Crystal	Space group	Functional	Result
WMo₃C₄	Cm, No. 8	HSE	V/N 11.0 Å3/atom
Sr3Au9Ag2	C2/m	GGA-PBEsol	lattice parameter a 14.28 Å; lattice parameter b 9.830 Å; cell parameter along the c axis 4.546 Å